| crystal | space group | method | result |
|---|---|---|---|
| Ru | Fm-3m | r²SCAN+rVV10 | conventional cell volume 54.11 Å³; number of atoms in the cell 4 |
| cesium indium chloride (Cs3In2Cl6) | I4/mmm | r²SCAN+rVV10 | volume of the conventional unit cell 732.6 Å³; number of formula units Z 2 |
| Zn3BeTe4 | I-42m | HSE06 | volume of the unit cell (16 atoms) 435.0 Å³ |
| K2CdF2Cl2 | P4/mmm | r²SCAN+D3(BJ) | unit cell volume 175.7 Å³; number of atoms in the cell 7 |
| CdS | P63/mmc | r2SCAN | unit cell volume (4 atoms) 82.16 Å³; volume per atom 20.54 Å³ |
| Eu2FeO4 | I4/mmm | r²SCAN+rVV10 | unit-cell volume (Z = 2) 176.7 Å³; volume per atom 12.62 Å³ |
| CsTeSe3 | P21/c | r²SCAN+rVV10 | conventional cell volume (Z = 4) 671.6 Å³ |
| Ba2Mg4AlSn3 intermetallic | P-4m2 | PET-OMat-S (machine-learned potential) | cell volume V 290.5 Å³; number of formula units Z 1 |
| strontium palladium silicide (SrPd2Si) | Cmcm | r2SCAN | cell volume 331.4 Å³; number of formula units Z 4 |
| rock salt LaP | Fm-3m | LDA | unit cell volume 209.4 Å³; number of formula units Z 4 |
| Sn2N2S | P63/mmc | PBEsol | volume of the conventional unit cell (10 atoms) 149.0 Å³ |
| InSbSSe2 | P3m1 | rev-vdW-DF2 | conventional cell volume (5 atoms) 128.0 Å³ |
| C8H6N2O2Se4 | P-1 | HSE06+D3(BJ) | volume of the unit cell (Z = 1) 286.8 Å³ |
| thallium iron chloride (TlFeCl6) | R-3 | PBEsol | volume of the conventional unit cell (hexagonal axes) 557.2 Å³; number of atoms in the cell 24; volume per atom 23.22 Å³ |
| CsTlF2 | C2/c | r²SCAN+rVV10 | unit-cell volume 379.0 Å³; number of formula units Z 4; volume per atom 23.69 Å³ |
| lanthanum aluminum germanide (LaAlGe) | P-6m2 | r2SCAN | volume of the unit cell (Z = 1) 70.90 Å³ |
| Fe2CoMn intermetallic | R3m | PET-OMat-S (machine-learned potential) | unit cell volume (hexagonal axes) 124.3 Å³; number of formula units Z 3 |
| B6P | R-3m | WC | unit cell volume (hexagonal axes, 42 atoms) 364.3 Å³; volume per atom 8.674 Å³ |
| 21R-SiC | - | EDIP (force field) | unit-cell volume (hexagonal axes, Z = 21) 435.8 Å³ |
| Ca6Mg3Ag intermetallic | P21/m | r2SCAN | unit cell volume 646.6 Å³; number of formula units Z 2 |
| BeV2O6 | C2 | r2SCAN | unit cell volume 250.9 Å³; number of atoms in the cell 18; volume per atom 13.94 Å³ |
| InGa3Sb4 | P-43m | HSE06 | unit cell volume (8 atoms) 242.9 Å³ |
| Li7O2Br3 | I4/mmm | PBE | unit-cell volume 405.6 Å³; number of atoms in the cell 24; volume per atom 16.90 Å³ |
| Ru2Al3 intermetallic | I4/mmm | r2SCAN | unit-cell volume 135.2 Å³; number of atoms in the cell 10 |